Simulation summary

Ti2TaNbCo4Al4 in Cm (-3% biaxial strain in the (001) plane) was studied in DFT-r2SCAN, where its first-shell Ta bond distance (max.) equals 3.016 Å and its lattice strain Δd/d0 of the (001) planes equals 3.583 %.